Calculated properties

formula & space group & case & functional & remark & result \\
\hline
triclinic Sr(OH)Cl·4H2O & P-1, no. 2 & free carriers (electrons) & HSE06 + spin-orbit coupling & - & thermoelectric power (TEP) at 300 K with doping of 1e+18 per cubic centimetre -407 μV/K; thermoelectric power (TEP) at 300 K with doping of 1e+19 per cubic centimetre -216 μV/K; thermoelectric power (TEP) at 300 K with doping of 1e+20 per cubic centimetre -70 μV/K \\
monoclinic C2H4N8O2Rb2 & P21/c, no. 14 & hole transport & r²SCAN + spin-orbit coupling & The holes are so heavy that they may hop rather than move in bands, which the calculation assumes & thermoelectric power (TEP) at 300 K with doping of 1e+18 per cubic centimetre 726 μV/K; thermoelectric power (TEP) at 300 K with doping of 1e+19 per cubic centimetre 528 μV/K; thermoelectric power (TEP) at 300 K with doping of 1e+20 per cubic centimetre 328 μV/K; thermoelectric power (TEP) at 300 K with doping of 1e+21 per cubic centimetre 120 μV/K \\
Cu2GaBSe4 & I-4 & holes & r²SCAN + spin-orbit coupling & - & thermoelectric power (TEP) at 300 K with doping of 1e+18 per cubic centimetre 512 μV/K; thermoelectric power (TEP) at 300 K with doping of 1e+19 per cubic centimetre 321 μV/K; thermoelectric power (TEP) at 300 K with doping of 1e+20 per cubic centimetre 166 μV/K; thermoelectric power (TEP) at 300 K with doping of 1e+21 per cubic centimetre 71 μV/K \\
monoclinic AgPSe3F6 & C2/m, no. 12 & free carriers (electrons) & HSE06 + spin-orbit coupling & - & thermoelectric power (TEP) at 300 K with doping of 1e+18 per cubic centimetre -601 μV/K; thermoelectric power (TEP) at 300 K with doping of 1e+19 per cubic centimetre -404 μV/K; thermoelectric power (TEP) at 300 K with doping of 1e+20 per cubic centimetre -211 μV/K; thermoelectric power (TEP) at 300 K with doping of 1e+21 per cubic centimetre -55 μV/K \\
tetragonal BaCaTe4 & P4/nbm, no. 125 & hole transport & HSE06 + spin-orbit coupling & - & thermoelectric power (TEP) at 300 K with doping of 1e+18 per cubic centimetre 398 μV/K; thermoelectric power (TEP) at 300 K with doping of 1e+19 per cubic centimetre 208 μV/K; thermoelectric power (TEP) at 300 K with doping of 1e+20 per cubic centimetre 70 μV/K \\
hexagonal BaI2 & P-62m, no. 189 & hole transport & HSE06 + spin-orbit coupling & - & thermoelectric power (TEP) at 300 K with doping of 1e+18 per cubic centimetre 597 μV/K; thermoelectric power (TEP) at 300 K with doping of 1e+19 per cubic centimetre 400 μV/K; thermoelectric power (TEP) at 300 K with doping of 1e+20 per cubic centimetre 215 μV/K; thermoelectric power (TEP) at 300 K with doping of 1e+21 per cubic centimetre 60 μV/K \\
herzenbergite (SnS) & - & hole transport & HSE06 + spin-orbit coupling & - & thermoelectric power (TEP) at 300 K with doping of 1e+18 per cubic centimetre 401 μV/K; thermoelectric power (TEP) at 300 K with doping of 1e+19 per cubic centimetre 211 μV/K; thermoelectric power (TEP) at 300 K with doping of 1e+20 per cubic centimetre 73 μV/K; thermoelectric power (TEP) at 300 K with doping of 1e+21 per cubic centimetre 17 μV/K \\
monoclinic Zn3SeS2 & Cc, no. 9 & free carriers (electrons) & HSE06 + spin-orbit coupling & - & thermoelectric power (TEP) at 300 K with doping of 1e+18 per cubic centimetre -274 μV/K; thermoelectric power (TEP) at 300 K with doping of 1e+19 per cubic centimetre -107 μV/K; thermoelectric power (TEP) at 300 K with doping of 1e+20 per cubic centimetre -27 μV/K \\
monoclinic Bi2ZnO4 & C2/m, no. 12 & hole transport & HSE06 + spin-orbit coupling & - & thermoelectric power (TEP) at 300 K with doping of 1e+18 per cubic centimetre 504 μV/K; thermoelectric power (TEP) at 300 K with doping of 1e+19 per cubic centimetre 308 μV/K; thermoelectric power (TEP) at 300 K with doping of 1e+20 per cubic centimetre 136 μV/K; thermoelectric power (TEP) at 300 K with doping of 1e+21 per cubic centimetre 58 μV/K \\
monoclinic Sr6Y2Ga4O15 & C2, no. 5 & hole transport & HSE06 + spin-orbit coupling & The holes are so heavy that they may hop rather than move in bands, which the calculation assumes & thermoelectric power (TEP) at 300 K with doping of 1e+18 per cubic centimetre 742 μV/K; thermoelectric power (TEP) at 300 K with doping of 1e+19 per cubic centimetre 544 μV/K; thermoelectric power (TEP) at 300 K with doping of 1e+20 per cubic centimetre 348 μV/K; thermoelectric power (TEP) at 300 K with doping of 1e+21 per cubic centimetre 166 μV/K \\
LaB3O6 & C2/c & holes & HSE06 + spin-orbit coupling & - & thermoelectric power (TEP) at 300 K with doping of 1e+18 per cubic centimetre 726 μV/K; thermoelectric power (TEP) at 300 K with doping of 1e+19 per cubic centimetre 527 μV/K; thermoelectric power (TEP) at 300 K with doping of 1e+20 per cubic centimetre 331 μV/K; thermoelectric power (TEP) at 300 K with doping of 1e+21 per cubic centimetre 143 μV/K \\
monoclinic SrSnSiS4 & P21/m, no. 11 & hole transport & r²SCAN + spin-orbit coupling & - & thermoelectric power (TEP) at 300 K with doping of 1e+18 per cubic centimetre 542 μV/K; thermoelectric power (TEP) at 300 K with doping of 1e+19 per cubic centimetre 346 μV/K; thermoelectric power (TEP) at 300 K with doping of 1e+20 per cubic centimetre 170 μV/K; thermoelectric power (TEP) at 300 K with doping of 1e+21 per cubic centimetre 83 μV/K \\
tetragonal Sr4SeS3 & P4/mmm, no. 123 & free carriers (electrons) & r²SCAN + spin-orbit coupling & - & thermoelectric power (TEP) at 300 K with doping of 1e+18 per cubic centimetre -495 μV/K; thermoelectric power (TEP) at 300 K with doping of 1e+19 per cubic centimetre -299 μV/K; thermoelectric power (TEP) at 300 K with doping of 1e+20 per cubic centimetre -124 μV/K; thermoelectric power (TEP) at 300 K with doping of 1e+21 per cubic centimetre -29 μV/K \\
L-SbOF & - & hole transport & r²SCAN + spin-orbit coupling & - & thermoelectric power (TEP) at 300 K with doping of 1e+18 per cubic centimetre 543 μV/K; thermoelectric power (TEP) at 300 K with doping of 1e+19 per cubic centimetre 346 μV/K; thermoelectric power (TEP) at 300 K with doping of 1e+20 per cubic centimetre 159 μV/K; thermoelectric power (TEP) at 300 K with doping of 1e+21 per cubic centimetre 40 μV/K \\
YSc3O6 & Ia-3 & holes & r²SCAN + spin-orbit coupling & - & thermoelectric power (TEP) at 300 K with doping of 1e+18 per cubic centimetre 735 μV/K; thermoelectric power (TEP) at 300 K with doping of 1e+19 per cubic centimetre 537 μV/K; thermoelectric power (TEP) at 300 K with doping of 1e+20 per cubic centimetre 338 μV/K; thermoelectric power (TEP) at 300 K with doping of 1e+21 per cubic centimetre 144 μV/K \\
monoclinic NaAsS2 & P21/c, no. 14 & hole transport & r²SCAN + spin-orbit coupling & - & thermoelectric power (TEP) at 300 K with doping of 1e+18 per cubic centimetre 621 μV/K; thermoelectric power (TEP) at 300 K with doping of 1e+19 per cubic centimetre 424 μV/K; thermoelectric power (TEP) at 300 K with doping of 1e+20 per cubic centimetre 237 μV/K; thermoelectric power (TEP) at 300 K with doping of 1e+21 per cubic centimetre 96 μV/K \\